r2SCAN gives Y2NiIr (Amm2) a mean Bader basin volume (Y) of 16.0 Å³, a mean Bader basin volume (Ni) of 21.9 Å³ and a mean Bader basin volume (Ir) of 29.5 Å³. r2SCAN predicts that hexagonal strontium calcium zinc silicide (Sr2Ca2Zn3Si5) (P-6m2, No. 187) has a mean Bader basin volume (Sr) of 19.6 Å³, a mean Bader basin volume (Ca) of 14.2 Å³, a mean Bader basin volume (Zn) of 20.1 Å³ and a mean Bader basin volume (Si) of 27.7 Å³. r2SCAN gives K2Ca(CO3)2 (R-3m) a hole mass (in the ab plane) of 1.8 m_e and a hole mass (along c) of 15 m_e. r2SCAN+DMFT at 600 K with a fixed double counting, paramagnetic gives cubic Ti2Co3RuIn2 intermetallic (Pn-3m, No. 224) (double counting: fixed, bands: r2scan, kelvin: 600) a paramagnet's gap by DMFT of 0.0 eV, a paramagnet's largest lasting local moment along one axis by DMFT of 0.33 μB and a largest instantaneous local moment along one axis by DMFT of 1.54 μB. r2SCAN+U predicts that monoclinic potassium uranium titanium oxide (KUTiO5) (C2/c, No. 15) has an energy above hull of 34 meV/atom and a density of 5.11 g/cm³. r2SCAN+rVV10 predicts that tetragonal silver aluminum selenide (AgAl5Se8) (P-42m, No. 111) (T/K = 300) has a median speed (heat carriers along the best direction) of 1.4 km/s and a median lifetime (heat carriers along the best direction) of 12 ps. vdW-DF3-opt1 gives tetragonal AuCu2Li intermetallic (I-4m2, No. 119) ((110) biaxial strain, ε = +1.6%) a calculated band gap of 0.00 eV. HSE06 predicts that orthorhombic LiInTeSe (I2_12_12_1, No. 24) has a calculated least direct gap of 2.40 eV, a calculated band gap with spin-orbit coupling of 2.15 eV and a calculated least direct gap with spin-orbit coupling of 2.15 eV. r2SCAN predicts that Zr3VZn8 (R3m) has a field gradient Vzz (V) of -0.29 ×10²¹ V/m², a field gradient's asymmetry (V) of 0.00, a quadrupole coupling size (V) of 0.370 MHz and a highest NQR line (V) of 0.079 MHz. r2SCAN predicts that Sc4SiN3 (P63/mmc) has an interband ε2 (0.5 eV) of 27, an interband ε2 (0.75 eV) of 26, an interband ε2 (1 eV) of 25, an interband ε2 (1.25 eV) of 26, an interband ε2 (1.5 eV) of 15 and an interband ε2 (2 eV) of 7.8. r2SCAN+rVV10 with HSE06 band edges predicts that a Si dopant on a W site (Si_W) in tungstenite (WS2) (P6_3/mmc, No. 194) (at the chemical potential limit most favorable to the defect) has a formation energy with Fermi level in mid gap of 3.43 eV. r2SCAN predicts that the (0 0 1) facet of orthorhombic YIrGa intermetallic (Pnma, No. 62) (top layer Y, then Ir) has a surface energy of 1.59 J/m2.